Simulation summary

β-Li3PO4 (space group Pmn21, orthorhombic) was studied in DFT (r2SCAN), where its elastic constant C44 equals 40.5 GPa, its elastic constant C55 equals 51.3 GPa and its elastic constant C66 equals 45.6 GPa.
In4Bi3 (space group R-3) was studied in r²SCAN+rVV10, where its elastic constant C11 equals 59.0 GPa, its elastic constant C12 equals 45.3 GPa, its elastic constant C13 equals 38.9 GPa, its elastic constant C33 equals 40.0 GPa, its elastic constant C44 equals 14.1 GPa and its elastic constant C14 equals -2.4 GPa.
Within r²SCAN+rVV10, ZnAu2(CN)8·8H2O (space group P-1) is found to have an elastic constant C44 of 11.9 GPa, an elastic constant C55 of 8.5 GPa, an elastic constant C66 of 5.9 GPa, an elastic constant C14 of 1.4 GPa, an elastic constant C15 of 3.2 GPa and an elastic constant C16 of -0.1 GPa.
Within DFT (r2SCAN), hexagonal La3NiPd2Sn3 (space group P-62m, hexagonal) is found to have an elastic constant C11 of 136 GPa, an elastic constant C12 of 51.1 GPa, an elastic constant C13 of 67.7 GPa, an elastic constant C33 of 141 GPa and an elastic constant C44 of 47.6 GPa.
Within DFT (r2SCAN), orthorhombic IrZnIn (space group Pmmm, orthorhombic) is found to have an elastic constant C11 of 303 GPa, an elastic constant C12 of 82.7 GPa, an elastic constant C13 of 98.9 GPa, an elastic constant C22 of 209 GPa, an elastic constant C23 of 42.3 GPa and an elastic constant C33 of 278 GPa.
Within DFT (r2SCAN), triclinic Ti4Ta2Mo (space group P-1, triclinic) is found to have an elastic constant C24 of -3.1 GPa, an elastic constant C25 of 3.3 GPa, an elastic constant C26 of -2.1 GPa, an elastic constant C34 of 6.0 GPa, an elastic constant C35 of 1.3 GPa and an elastic constant C36 of 16.2 GPa.
Within DFT (r2SCAN), Ca2Ir4ZnGa3 (space group P-4m2) is found to have an elastic constant C11 of 170 GPa, an elastic constant C12 of 83.8 GPa, an elastic constant C13 of 129 GPa, an elastic constant C33 of 178 GPa, an elastic constant C44 of 33.7 GPa and an elastic constant C66 of 44.5 GPa.
Within r²SCAN+rVV10, triclinic C13H11CuN3O5S (space group P1, triclinic) is found to have an elastic constant C44 of 6.3 GPa, an elastic constant C55 of 3.8 GPa, an elastic constant C66 of 6.4 GPa, an elastic constant C14 of -0.9 GPa, an elastic constant C15 of -0.2 GPa and an elastic constant C16 of 0.1 GPa.
Within DFT (r2SCAN), Y5Co4 (space group C2/m) is found to have an elastic constant C46 of 5.4 GPa.
Within DFT (r2SCAN), orthorhombic Rh2Pt (space group Pnma, orthorhombic) is found to have an elastic constant C11 of 476 GPa, an elastic constant C12 of 212 GPa, an elastic constant C13 of 153 GPa, an elastic constant C22 of 422 GPa, an elastic constant C23 of 209 GPa and an elastic constant C33 of 479 GPa.
Hf4AuGeC2 (space group P-6m2) was studied in DFT (r2SCAN), where its elastic constant C11 equals 299 GPa, its elastic constant C12 equals 94.3 GPa, its elastic constant C13 equals 108 GPa, its elastic constant C33 equals 297 GPa and its elastic constant C44 equals 65.4 GPa.
Within r²SCAN+U, LaVF5 (space group C2/c) is found to have an elastic constant C46 of -8.4 GPa.
Within DFT (r2SCAN), tetragonal LaRhCN (space group P4/nmm, tetragonal) (remark: elastically unstable) is found to have an elastic constant C11 of 206 GPa, an elastic constant C12 of 214 GPa, an elastic constant C13 of 106 GPa, an elastic constant C33 of 343 GPa, an elastic constant C44 of 67.6 GPa and an elastic constant C66 of 148 GPa.
Within DFT (r2SCAN), La2O2(CO3) (space group Cmcm) is found to have an elastic constant C11 of 156 GPa, an elastic constant C12 of 82.1 GPa, an elastic constant C13 of 78.7 GPa, an elastic constant C22 of 153 GPa, an elastic constant C23 of 92.7 GPa and an elastic constant C33 of 244 GPa.
Within DFT (r2SCAN), CaSbF5 (space group Cc) is found to have an elastic constant C44 of 18.2 GPa, an elastic constant C55 of 24.5 GPa, an elastic constant C66 of 2.1 GPa, an elastic constant C15 of 20.6 GPa, an elastic constant C25 of -11.1 GPa and an elastic constant C35 of -4.8 GPa.
Within r²SCAN+rVV10, monoclinic Ti2TaS6 (space group C2/m, monoclinic) is found to have an elastic constant C44 of 40.3 GPa, an elastic constant C55 of 43.4 GPa, an elastic constant C66 of 29.8 GPa, an elastic constant C15 of 19.7 GPa, an elastic constant C25 of 10.9 GPa and an elastic constant C35 of 37.8 GPa.